Nb2PtZn (space group Pmmm) by r2SCAN → shear modulus 78.5 GPa, Young's modulus 208 GPa, Poisson ratio 0.32, density 11.6 g/cm³, hydrostatic bulk modulus 196 GPa, universal anisotropy index 2.2
Ba3Sr2Pd2 (space group C2/m, No. 12) by r2SCAN → mean Bader basin volume (Ba) 38.7 Å³, mean Bader basin volume (Sr) 40.9 Å³, mean Bader basin volume (Pd) 49.0 Å³
AgCuHgGeS4 (space group I-4) by r²SCAN with spin–orbit coupling (remark: The undoped crystal's own electrons and holes change the coefficient by 10 μV/K or more up to 10¹⁸ per cm³ at 300 K, up to 10¹⁹ at 600 K and up to 10²⁰ at 900 K, and the second set's often at heavier doping and lower temperature too. Those values, of which some even have their sign reversed, hang on the gap, and on giving electrons and holes the same relaxation time. r2SCAN usually makes a gap too narrow. HSE06 gives these bands a gap of 1.03 eV) → undoped Seebeck coefficient (300 K) -348 μV/K, undoped Seebeck coefficient (600 K) -164 μV/K, undoped Seebeck coefficient (900 K) -116 μV/K
Ba2MgH6 (space group P-3m1, No. 164), n-type carriers by r²SCAN with spin–orbit coupling → highest power factor over relaxation time (300 K) 19 ×10¹⁰ W/(m K² s), highest power factor over relaxation time (600 K) 57 ×10¹⁰ W/(m K² s), highest power factor over relaxation time (900 K) 92 ×10¹⁰ W/(m K² s)
ZnGa2SeS3 (space group P1), holes by r²SCAN with spin–orbit coupling → highest power factor over relaxation time (300 K) 15 ×10¹⁰ W/(m K² s), highest power factor over relaxation time (600 K) 43 ×10¹⁰ W/(m K² s), highest power factor over relaxation time (900 K) 63 ×10¹⁰ W/(m K² s)
CH6Cl3HgN (space group P32) by r²SCAN+rVV10 → mean Bader basin volume (N) 12.5 Å³, mean Bader basin volume (H) 4.8 Å³, mean Bader basin volume (Hg) 21.9 Å³, mean Bader basin volume (C) 10.1 Å³, mean Bader basin volume (Cl) 30.9 Å³
MgZnAg4Si2S8 (space group Amm2, No. 38) by B1WC → onset of strong absorption (10 per μm) 3.933 eV, reflectance at 589 nm 17.77 %, refractive index at 589 nm 2.458, extinction coefficient at 589 nm 0.000, refractive index at 193 nm 2.494, extinction coefficient at 193 nm 1.268
FeIr2 (space group Immm, No. 71), interstitial F atom by r2SCAN → binding energy of one added F atom -1.14 eV, volume that one added F atom takes up 13.9 Å³, change of the cell's net moment with one F atom added 2.41 μB
Y5Al4 (space group C2/m) by r2SCAN → nearest neighbours (Al–Al) 2.63 Å, nearest neighbours (Y–Al) 3.04 Å
SrAu8Zn4 (space group I4/mmm, No. 139) by r2SCAN → states at the Fermi level per eV per atom of its element (Sr 4d) 0.37, states at the Fermi level per eV per atom of its element (Au 5d) 0.069, states at the Fermi level per eV per atom of its element (Zn 3d) 0.007
W5Si3(110) [I4/mcm] on top of HfSe2(0001) [P-3m1] by r²SCAN+rVV10 → shortest distance across 2.60 Å, interface dipole -0.331 eV
ZnIn2SnO6 (space group R3), Cu on In's site by r²SCAN, against HSE06's band edges → defect's donor level, below the conduction-band bottom 2.11 eV, defect's acceptor level, above the valence-band top 2.43 eV, defect's deepest level, from the nearer band edge 0.86 eV
W2PtPd3 (space group Pmm2, No. 25) by r2SCAN → lowest optical phonon at the zone centre (negative if imaginary) 77.60 cm⁻¹
Cr2NiPd8 (space group C2/m) by r2SCAN → states at the Fermi level 0.87 per eV per atom
Rb2LiBS3 (space group C2, No. 5) by r²SCAN+rVV10 → energy above hull 0.0 meV/atom, cohesive energy 3.92 eV/atom, density 2.71 g/cm³
SrTiTeO6 (space group P312, No. 149), n-type carriers by HSE06 with spin–orbit coupling → Seebeck coefficient at 300 K (doping 1e+18 per cm³) -489 μV/K, Seebeck coefficient at 300 K (doping 1e+19 per cm³) -294 μV/K, Seebeck coefficient at 300 K (doping 1e+20 per cm³) -124 μV/K, Seebeck coefficient at 300 K (doping 1e+21 per cm³) -36 μV/K